First-principles data

Q: What does r2SCAN+rVV10 give for C10H24Br6Ga2P2 (No. 2)?
A: The effective mass of electrons at an angle of 24° to [111] is 0.91 mₑ, the effective mass of electrons at an angle of 13° to [1−1−1] is 1.6 mₑ and the effective mass of electrons at an angle of 29° to [01−1] is 4.6 mₑ.

Q: What does DFT-r2SCAN give for BaAg2O2 (I41/amd)?
A: The conduction-band effective mass parallel to the ab plane is 2.1 mₑ and the electron effective mass m_e* along the c direction is 0.38 mₑ.

Q: What does DFT-r2SCAN give for Bi6WO12 (No. 148)?
A: The conduction-band effective mass parallel to the ab plane is 1.1 mₑ and the electron effective mass m_e* along the c direction is 1.2 mₑ.

Q: What does DFT-r2SCAN give for Li2PaUO6 (No. 148)?
A: The conduction-band effective mass parallel to the ab plane is 7.2 mₑ and the electron effective mass m_e* along the c direction is 5.2 mₑ.

Q: What does DFT-r2SCAN give for 2-manganese tetraphosphide?
A: The effective mass of conduction electrons along a direction inclined 18° to the reciprocal lattice vector a* is 0.67 mₑ, the electron effective mass at 15° from the normal to the ac plane is 1.1 mₑ and the electron effective mass in a direction tilted 16 degrees from the c axis is 4.2 mₑ.

Task: estimate the r2SCAN+rVV10 result for K2ReOBr5 (No. 107).
Answer: conduction-band effective mass parallel to the ab plane 3.4 mₑ and electron effective mass m_e* along the c direction 1.9 mₑ

Task: estimate the DFT-r2SCAN result for RaPr2PdO5 (No. 127).
Answer: conduction-band effective mass parallel to the ab plane 3.5 mₑ and electron effective mass m_e* along the c direction 3.0 mₑ

Q: What does r2SCAN+rVV10 give for RbHoGeS3 (No. 11)?
A: The b-axis electron effective mass is 0.18 mₑ, the conduction-band effective mass at 13° from the a axis is 5.0 mₑ and the electron effective mass m_e* at 13° from the (001) normal is 19 mₑ.

Q: What does r2SCAN+rVV10 give for Na2CeGeTe4 (No. 10)?
A: The b-axis electron effective mass is 9.9 mₑ.

Task: estimate the DFT-r2SCAN result for BeCN2 (No. 122).
Answer: conduction-band effective mass parallel to the ab plane 1.2 mₑ and electron effective mass m_e* along the c direction 0.63 mₑ

Task: estimate the r2SCAN+rVV10 result for Tl2Cu2USe4 (No. 12).
Answer: conduction-band effective mass at 8° from the a axis 2.2 mₑ, b-axis electron effective mass 2.5 mₑ and electron effective mass m_e* at 8° from the (001) normal 4.5 mₑ

Q: What does r2SCAN+U give for BiCrGeO6 (No. 102)?
A: The conduction-band effective mass parallel to the ab plane is 0.32 mₑ and the electron effective mass m_e* along the c direction is 0.38 mₑ.

Q: What does r2SCAN+rVV10 give for C5H8NO8PSr2 (No. 2)?
A: The effective mass of electrons at an angle of 23° to [111] is 2.1 mₑ, the effective mass of electrons at an angle of 18° to [1−10] is 6.4 mₑ and the effective mass of electrons at an angle of 3° to [01−1] is 9.8 mₑ.

Q: What does r2SCAN+rVV10 give for C16H28MnN10O10 (No. 2)?
A: The conduction-band effective mass at 9° from the a axis is 7.3 mₑ and the conduction-band effective mass at 3° to the b direction is 40 mₑ.

Task: estimate the r2SCAN+rVV10 result for CaNpCl6 (No. 148).
Answer: conduction-band effective mass parallel to the ab plane 22 mₑ and electron effective mass m_e* along the c direction 13 mₑ

Task: estimate the r2SCAN+rVV10 result for CsAg2AuS2 (C2/m).
Answer: effective mass of electrons at an angle of 5° to [101] 0.40 mₑ, b-axis electron effective mass 0.58 mₑ and effective mass of electrons at an angle of 30° to [10−1] 0.73 mₑ

Task: estimate the r2SCAN+rVV10 result for C14H14BrN (No. 2).
Answer: conduction-band effective mass at 4° from the a axis 1.7 mₑ, electron effective mass at 6° from the normal to the ac plane 3.7 mₑ and m_e* (⊥ ab) 22 mₑ

Task: estimate the r2SCAN+rVV10 result for KNaIrCl6 (No. 163).
Answer: conduction-band effective mass parallel to the ab plane 9.1 mₑ and electron effective mass m_e* along the c direction 17 mₑ

Q: What does DFT-r2SCAN give for SrWN3 (No. 12)?
A: The conduction-band effective mass at 10° from the a axis is 0.86 mₑ, the b-axis electron effective mass is 1.1 mₑ and the electron effective mass m_e* at 10° from the (001) normal is 3.1 mₑ.

Q: What does r2SCAN+rVV10 give for LaGaSe3 (No. 12)?
A: The conduction-band effective mass at 18° from the a axis is 0.58 mₑ, the b-axis electron effective mass is 0.62 mₑ and the electron effective mass m_e* at 18° from the (001) normal is 0.79 mₑ.

Q: What does r2SCAN+rVV10 give for C34H28CoN4O10 (No. 2)?
A: The b-axis electron effective mass is 2.2 mₑ.

Task: estimate the DFT-r2SCAN result for NaCu(SO4)2 (No. 12).
Answer: conduction-band effective mass at 3° from the a axis 3.7 mₑ, b-axis electron effective mass 4.4 mₑ and electron effective mass m_e* at 3° from the (001) normal 28 mₑ

Q: What does r2SCAN+U+rVV10 give for CoFe2Br8 (No. 12)?
A: The b-axis electron effective mass is 11 mₑ and the effective mass of electrons at an angle of 16° to [101] is 12 mₑ.

Q: What does r2SCAN+rVV10 give for RuHBr4 (C2/c)?
A: The electron effective mass in a direction tilted 2 degrees from the c axis is 9.7 mₑ and the b-axis electron effective mass is 31 mₑ.